- HfTi3O8 (P-1), interstitial H: r2SCAN with HSE06 band edges free-to-bound emission linewidth at 300 K (hole capture in charge state 0) 0.52 eV